First-principles data

r2SCAN predicts that Ti3Ga2N in P4132 has an elastic constant (C11) of 318 GPa, an elastic constant (C12) of 95.9 GPa and an elastic constant (C44) of 107 GPa.

r2SCAN gives NbMnGe in Pnma an elastic constant (C11) of 264 GPa, an elastic constant (C12) of 117 GPa, an elastic constant (C13) of 64.5 GPa, an elastic constant (C22) of 205 GPa, an elastic constant (C23) of 86.5 GPa and an elastic constant (C33) of 258 GPa.

r2SCAN gives La3Ru2Ga3 in C2/m an elastic constant (C46) of -0.1 GPa.

r2SCAN+U gives V2P5O16 in P2/c an elastic constant (C44) of 29.4 GPa, an elastic constant (C55) of 40.6 GPa, an elastic constant (C66) of 30.5 GPa, an elastic constant (C15) of -1.8 GPa, an elastic constant (C25) of -7.8 GPa and an elastic constant (C35) of 3.1 GPa.

r2SCAN gives Ba3ScB9O18 in P63/m an elastic constant (C11) of 171 GPa, an elastic constant (C12) of 51.5 GPa, an elastic constant (C13) of 28.8 GPa, an elastic constant (C33) of 64.6 GPa and an elastic constant (C44) of 19.7 GPa.

r2SCAN predicts that Sr2Pd3AgAs4 in P-4m2 has an elastic constant (C11) of 130 GPa, an elastic constant (C12) of 57.2 GPa, an elastic constant (C13) of 74.6 GPa, an elastic constant (C33) of 136 GPa, an elastic constant (C44) of 39.3 GPa and an elastic constant (C66) of 23.6 GPa.

r2SCAN predicts that LaAg3P2S8 in C2/c has an elastic constant (C11) of 46.2 GPa, an elastic constant (C12) of 25.7 GPa, an elastic constant (C13) of 33.0 GPa, an elastic constant (C22) of 59.2 GPa, an elastic constant (C23) of 34.5 GPa and an elastic constant (C33) of 60.2 GPa.

r2SCAN+U predicts that SrMn(BO3)2 in R-3 has an elastic constant (C11) of 291 GPa, an elastic constant (C12) of 78.9 GPa, an elastic constant (C13) of 83.5 GPa, an elastic constant (C33) of 132 GPa, an elastic constant (C44) of 42.2 GPa and an elastic constant (C14) of 20.6 GPa.